Computed values

Ca2SbI in P3m1 | PET-OMat-S+D3(BJ) (machine-learned potential) | minimum optical phonon frequency ω_min at the Γ point (imaginary modes negative) 49.55 cm-1
tetragonal Na2MgGeTe4 in I-4 | HSE06 hybrid DFT | calculated bandgap energy 1.85 eV
Y4BTe3 in Cmmm | r2SCAN+rVV10 | number of 4d electrons per yttrium atom in filled states 2.0 | DOS-weighted average of E − EF over occupied Y 4d states -2.82 eV | number of 2p electrons per boron atom in filled states 2.7 | DOS-weighted average of E − EF over occupied B 2p states -1.17 eV | number of 5s electrons per tellurium atom in filled states 1.6 | DOS-weighted average of E − EF over occupied Te 5s states -12.23 eV
Hf4RuCu in P4/mmm | r2SCAN meta-GGA | Re εr at 633 nm wavelength 0.73 | absorptive part ε2 of the complex permittivity for 633 nm light 20
amorphous Si55Ca36Mg9 oxide | r2SCAN+rVV10 (remark: a learned potential made the glass) | Cahill–Pohl κ_min at room temperature 1.0 W/mK | high-temperature limit of the Cahill-Pohl minimum thermal conductivity 1.2 W/mK | speed of sound (longitudinal) 5.82 km/s | shear wave velocity 3.22 km/s
ReGe2 in C2/m | r2SCAN meta-GGA | interband ε2 at 3 eV 15 | interband ε2 at 5 eV 19
orthorhombic Cs2Mn3Te4 in Ibam, arsenic replacing tellurium, 1 of 16 replaced | HSE06 hybrid DFT (remark: not the ground state) | calculated max. energy gap near EF 1.139 eV | total spin moment per cell 59 Bohr magnetons | maximum spin magnetic moment on a single atom 4.516 Bohr magnetons
tetragonal KSbF6 in P42/mcm, hole carriers | r2SCAN with spin–orbit coupling (remark: The holes are so heavy that they may hop rather than move in bands, which the calculation assumes) | thermopower S with 1e+18 carriers/cm³ at room temperature 806 μV/K | thermopower S with 1e+19 carriers/cm³ at room temperature 608 μV/K | thermopower S with 1e+20 carriers/cm³ at room temperature 410 μV/K | thermopower S with 1e+21 carriers/cm³ at room temperature 219 μV/K
orthorhombic La2Ir3Si5 in Ibam | r2SCAN meta-GGA | interband ε2 at 3 eV 14 | interband ε2 at 5 eV 11
orthorhombic Sr2ZnO3 in Pnma, zinc interstitial | r2SCAN with HSE06 band edges (remark: further charges may be stable) | ZPL for capture of a valence-band hole (initial charge state +1) 3.31 eV | Franck–Condon shift for hole capture at charge +1 1.06 eV | mean phonon energy Eph for capture of a hole by the +1 charge state 48 meV | HR factor S, lower limit (h⁺ capture, charge state +1) 22.1 | emission peak energy for radiative hole capture in charge state +1 2.25 eV
tetragonal Ta2Si(112)/trigonal SnSe2(0001) interface | r2SCAN+rVV10 (remark: this method failed a lab check: work of separation) | interface separation energy 2.97 J m-2
CdV2O6 in C2/m, holes | r2SCAN with spin–orbit coupling | thermopower S with 1e+18 carriers/cm³ at 600 K 849 μV/K | thermopower S with 1e+19 carriers/cm³ at 600 K 650 μV/K | thermopower S with 1e+20 carriers/cm³ at 600 K 452 μV/K | thermopower S with 1e+21 carriers/cm³ at 600 K 253 μV/K
AlZr6Sn in P-6m2 | HSE06 hybrid DFT (remark: doubtful: it includes the strain energy of another functional's geometry) | formation enthalpy -0.34 eV atom⁻¹
orthorhombic MgCuIn2 in Cmcm | r2SCAN meta-GGA | PDOS(EF) of copper 3d orbitals per eV per atom of Cu 0.046 | PDOS(EF) of indium 5s orbitals per eV per atom of In 0.070 | PDOS(EF) of indium 5p orbitals per eV per atom of In 0.29
orthorhombic K2AgSb in Cmcm, n-type carriers | r2SCAN with spin–orbit coupling | thermopower S with 1e+18 carriers/cm³ at 900 K -578 μV/K | thermopower S with 1e+19 carriers/cm³ at 900 K -382 μV/K | thermopower S with 1e+20 carriers/cm³ at 900 K -206 μV/K | thermopower S with 1e+21 carriers/cm³ at 900 K -112 μV/K
film of NbN on diamond(001) | r2SCAN with HSE06 band edges (remark: this method failed its lab check) | Schottky barrier height for electrons 4.24 eV | Schottky barrier height for holes 1.06 eV
orthorhombic Sr3AlAs3 in Cmce, strontium monovacancy, Wyckoff site 8f, x = 0, y = 0.17, z = 0.15 | r2SCAN+rVV10 with HSE06 band edges (remark: further charges may be stable) | number of unpaired electrons in the -1 charge state 1 | number of unpaired electrons in the -2 charge state 0.00
Sr2CaSbO6 in P21/c | r2SCAN meta-GGA | log-log slope of magnetic moment versus volume 0.17 | bulk modulus 114 GPa
(110) tetragonal Cu4SiP8 surface in I41/a, terminated by Cu over P, Cu and P, from the bulk band edges | HSE06 hybrid DFT | surface ionization potential (IP) 5.72 eV
WSi2O6 in C2/c | HSE06, on the structure from r2SCAN+U | optical dielectric constant 3.25
CsYZnCl6 in P312 | HSE06 hybrid DFT | calculated minimum direct band gap 5.85 eV | bandgap calculated with spin–orbit coupling (SOC) 5.82 eV
orthorhombic Np(PO4)F in Pnma | r2SCAN+U | EFG tensor eigenvalue Vzz for P 2.03 ×10²¹ V/m² | η of the EFG at P 0.63 | EFG tensor eigenvalue Vzz for F 6.88 ×10²¹ V/m² | η of the EFG at F 0.55
triclinic C6H3CsN2O6 in P-1 | r2SCAN+rVV10 | compression modulus 21 GPa
orthorhombic Y2Pd2Sn in Immm | r2SCAN meta-GGA | interband ε2 at 0.5 eV 29 | interband ε2 at 0.75 eV 33 | interband ε2 at 1 eV 29 | interband ε2 at 1.25 eV 29 | interband ε2 at 1.5 eV 32 | interband ε2 at 2 eV 15
tetragonal Y3Rh2Ag in P4/mmm | r2SCAN meta-GGA | formation enthalpy -0.70 eV atom⁻¹
tetragonal Pt8Li in I4/mmm | HISS | V/N 14.5 Å3/atom
trigonal ordered WSe1.5Te0.5 in P3m1 | TPSS | calculated bandgap energy 0.84 eV
monoclinic Rb2UO2I4 in C2/m | r2SCAN shifted to the HSE06 gap with spin–orbit coupling | calculated absorption onset relative to the band gap 0.06 eV | threshold energy for direct absorption of 10 per micrometer 2.84 eV | direct absorption coefficient at 589 nm 0.00 per μm | theoretical maximum power conversion efficiency of a 0.5 μm thick solar cell from direct absorption 16.3 %
Sc4MgCu2Au in R-3m | r2SCAN meta-GGA | 400–700 nm absorption cross section per volume of a sphere in water in the small-particle limit 23 μm²/μm³ | 700–1350 nm absorption cross section per volume of a sphere in water in the small-particle limit 8.3 μm²/μm³
rhombohedral LaNiCu2 in R3m | r2SCAN meta-GGA | shear elastic modulus 28.0 GPa | modulus of elasticity in tension 75.9 GPa | Poisson ratio 0.36 | mass per unit volume 7.52 g/cm3 | bulk modulus 88.1 GPa | universal anisotropy 1.3
tetragonal Li3AgAt4 in I-42m | r2SCAN+rVV10 | average Bader volume per Li atom 4.3 Å³ | average Bader volume per Ag atom 27.0 Å³ | average Bader volume per At atom 61.2 Å³
cubic ZrRhNiIn in F-43m, neutral rhodium monovacancy, 32 atoms/cell | r2SCAN meta-GGA | average DOS within approximately ±0.4 eV of the Fermi level 0.718 states/eV per atom